zinc scandium aluminum oxide Zn₃ScAlO₆ [R3m], at 600 K by DFT (r2SCAN) => lattice thermal conductivity 9.5 W m⁻¹ K⁻¹, kL (no isotope scattering) 9.7 W m⁻¹ K⁻¹, phonon thermal conductivity for a grain size of 100 nm 6.8 W m⁻¹ K⁻¹, thermal diffusivity α (lattice only) 2.8 mm²/s, CV 3.43 MJ/(m³ K), heat-capacity-weighted anharmonic linewidth (% of frequency) 2.6
strontium scandium sulfide SrSc₂S₄ [Pnma], point defect Srᵢ by hybrid DFT (HSE06) (remark: further charges may be stable) => (2+/+) level relative to the valence band maximum 2.21 eV, (2+/+) level's depth below the conduction band minimum 0.12 eV